Ca2HfSnN4 (P2/m), at 600 K by r2SCAN meta-GGA => frequency at 50% cumulative lattice thermal conductivity 89 1/cm, frequency at 90% cumulative lattice thermal conductivity 291 1/cm
BaN (C2/m), at 300 K by r²SCAN+rVV10 => frequency at 50% cumulative lattice thermal conductivity 40 1/cm, frequency at 90% cumulative lattice thermal conductivity 105 1/cm